When cubic Ni2SiTa3 in Fd-3m, No. 227 is calculated with r2SCAN meta-GGA, the plasma frequency ω_p is 1.6 eV, the square root of the mean-square Fermi velocity is 0.14 ×10⁶ m/s, the N_↑(E_F) + N_↓(E_F) is 0.66 per eV per atom, the electron-phonon coupling parameter λ_ep is 0.57, the λ_tr is 0.57 and the phonon energy ħω where cumulative λ_tr(ω) reaches λ_tr/2 is 13 meV.
We ran r²SCAN+rVV10 on monoclinic GaSc4Te3 in P2/c, No. 13 and found that its ΔH_f is -1.19 eV per atom.
When rhombohedral IrMgNi2O6 in R3, No. 146 is calculated with r²SCAN+U, the electric field gradient V_zz at Mg is 0.56 ×10²¹ V/m², the asymmetry parameter of the electric field gradient at Mg is 0.00, the magnitude of the Mg quadrupole coupling constant is 2.68 MHz and the highest NQR transition frequency for Mg is 0.805 MHz.
When p-type carriers in rhombohedral CaHgO2 in R-3m, No. 166 is calculated with HSE06 + SOC, the peak relaxation-time-normalized power factor at 300 K with S at least 100 μV K⁻¹ in absolute value is 10 ×10¹⁰ W/(m K² s).
We ran r2SCAN meta-GGA on Ba4GaNbO8 in P21/c and found that its 4d-projected electron count per Nb site in the occupied bands is 2.6, its niobium 4d band centre (filled states only, valence band top at zero) is -3.09 eV, its 2p-projected electron count per O site in the occupied bands is 5.2 and its oxygen 2p band centre (filled states only, valence band top at zero) is -1.39 eV.
We ran HSE06 hybrid DFT on a missing Se atom (VSe) in monoclinic Cu2HgSeSiTe3 in Cm, No. 8 and found that its E(0/-) - E_VBM is 0.67 eV and its E_CBM - E(0/-) is 0.04 eV.
We ran r²SCAN+rVV10 on monoclinic Ca3OTe2 in C2/c, No. 15 and found that its 2p-projected electron count per O site in the occupied bands is 5.4, its oxygen 2p band centre (filled states only, valence band top at zero) is -2.43 eV, its 5s-projected electron count per Te site in the occupied bands is 1.8, its tellurium 5s band centre (filled states only, valence band top at zero) is -9.87 eV, its 5p-projected electron count per Te site in the occupied bands is 5.4 and its tellurium 5p band centre (filled states only, valence band top at zero) is -1.41 eV.
We ran MS-PBEl on trigonal Mo3Se6Te2Zr in P3m1, No. 156 (remark: doubtful: it includes the strain energy of another functional's geometry) and found that its ΔH_f is -0.48 eV per atom.
When cubic AuSb2 in Fm-3m, No. 225 is calculated with r²SCAN+D4, the minimum optical phonon frequency ω_min at the Γ point (imaginary modes negative) is 77.43 cm⁻¹.
When monoclinic AgAl8Gd2Ge4Pt in C2/m, No. 12 is calculated with SevenNet-l3i5 (machine-learned potential), the minimum optical phonon frequency ω_min at the Γ point (imaginary modes negative) is 41.80 cm⁻¹.
When Cs3Li3As2 in R-3m is calculated with HSE06 hybrid DFT, the minimum optical phonon frequency ω_min at the Γ point (imaginary modes negative) is 32.09 cm⁻¹.
We ran r²SCAN+rVV10 on monoclinic Ni2Se2TeV in P21/m, No. 11 and found that its mean Bader atomic volume of nickel is 12.1 Å^3, its mean Bader atomic volume of vanadium is 10.2 Å^3, its mean Bader atomic volume of tellurium is 29.5 Å^3 and its mean Bader atomic volume of selenium is 28.5 Å^3.